With PW91, we obtain for intermetallic Nb2Mo4IrPt (Pm) a unit-cell volume (8 atoms) of 130.0 Å³.

Calculations on rock-salt ScAs (Fm-3m) with GGA-PBEsol yield a unit cell volume (Z = 4) of 158.6 Å³.

With SevenNet-0 (machine-learned potential), we obtain for In3Ga2P4As (Imm2) a conventional cell volume (20 atoms) of 491.5 Å³.

With r²SCAN, we obtain for rhodium iron germanide (Rh2FeGe) (I4/mmm) a unit cell volume of 107.8 Å³ and a number of atoms in the cell of 8.

Calculations on nickel fluoride (Ni2F5) (C2/c) with r2SCAN+U yield a unit cell volume (Z = 4) of 320.0 Å³.

Calculations on intermetallic TiRuRhAl (P4mm) with r²SCAN yield a unit cell volume of 55.74 Å³ and a number of atoms in the cell of 4.

With GGA-PBE, we obtain for ordered AlP0.5Sb0.5 (P-4m2) a cell volume V of 100.7 Å³ and a number of atoms in the cell of 4.

With r²SCAN, we obtain for intermetallic Ta2Mo5 (R-3m) a volume of the conventional unit cell (hexagonal axes) of 340.5 Å³ and a number of atoms in the cell of 21.

Calculations on silver zinc iodide (AgZn2I5) (P1) with PBEsol+D3 yield a unit cell volume (Z = 1) of 251.8 Å³ and a volume per atom of 31.47 Å³.

With r2SCAN+rVV10, we obtain for rubidium yttrium uranium telluride (Rb4Y3UTe8) (R-3m) a unit cell volume (hexagonal axes, Z = 3) of 1795 Å³.

With r2SCAN+U, we obtain for nickel gallium fluoride (NiGaF6) (R-3) a cell volume (hexagonal axes) of 273.1 Å³ and a number of formula units Z of 3.

Calculations on ordered PuSe0.25S0.75 (Pm-3m) with GGA-PBEsol yield a volume of the conventional unit cell of 173.6 Å³ and a number of atoms in the cell of 8.

Calculations on strontium barium rhodium oxide (SrBaRhO4) (I4mm) with GGA-PBEsol yield a volume of the unit cell of 199.2 Å³ and a number of atoms in the cell of 14.

Calculations on CF32Ge7 (I-43m) with optB86b-vdW yield a volume of the conventional unit cell of 1269 Å³ and a number of atoms in the cell of 80.

Calculations on sodium strontium nitride (Na2Sr2N) (P-3m1) with r2SCAN+rVV10 yield a volume of the conventional unit cell of 165.8 Å³ and a number of formula units Z of 1.

With GGA-PBE, we obtain for cesium tin sulfide (Cs4SnS4) (P-43m) a unit-cell volume of 361.3 Å³ and a number of formula units Z of 1.

With r2SCAN+rVV10, we obtain for Ca5Hf2Ta2N8 (P-3m1) a cell volume V of 229.5 Å³, a number of atoms in the cell of 17 and a volume per atom of 13.50 Å³.

Calculations on Nb2W2C3 (C2/m) with PET-MAD-S 1.6 (machine-learned potential) yield a volume of the conventional unit cell (14 atoms) of 165.4 Å³.

Calculations on cesium gadolinium oxide (Cs5GdO4) (P21/m) with r²SCAN yield a conventional cell volume (Z = 2) of 545.2 Å³.

Calculations on F6KNaSi (Pnma) with r2SCAN+rVV10 yield a unit cell volume of 468.4 Å³, a number of formula units Z of 4 and a volume per atom of 13.01 Å³.

Calculations on intermetallic Ti2Ag (I4/mmm) with GGA-PBEsol yield a cell volume V (Z = 2) of 99.27 Å³.

Calculations on nickel aluminum oxide (Ni3Al4O9) (C2/m) with r²SCAN yield a volume of the conventional unit cell (Z = 4) of 599.7 Å³.

With r2SCAN+rVV10, we obtain for bismuth indium telluride (BiIn2Te4) (I4/m) a cell volume V (Z = 2) of 500.6 Å³ and a volume per atom of 35.76 Å³.

With r2SCAN+D4, we obtain for HO2Rh (Pmn21) a volume of the conventional unit cell of 65.36 Å³ and a number of atoms in the cell of 8.